At the PBEsol level, VRuNb2O8 in Immm (remark: doubtful; another spin order may be lower) shows a total spin moment of 0.52 μB per formula unit.
According to r2SCAN+rVV10, hexagonal KBeSb in P63/mmc has a total spin moment of 0.00 μB per formula unit.
According to vdW-DF3-opt2, hexagonal Pb2TaS2 in P63/mmc has a total spin moment of 0.00 μB per formula unit.
At the r2SCAN level, rhombohedral DyInCu3Au in R3m (remark: another spin order may be lower) shows a total spin moment of 4.94 μB per formula unit.
At the r2SCAN level, trigonal Sr9Sn3N2 in P-3m1 shows a total spin moment of 0.83 μB per formula unit.
At the HSE06 level, monoclinic Co7Ga3 in C2/m shows a total spin moment of 11.76 μB per formula unit.
At the LDA level, orthorhombic InCrS3 in Cmc21 (remark: other calculations of this phase find no net moment) shows a total spin moment of 3.0 μB per formula unit.
At the TM level, rhombohedral CaReF6 in R-3m (remark: another spin order may be lower) shows a total spin moment of 3.00 μB per formula unit.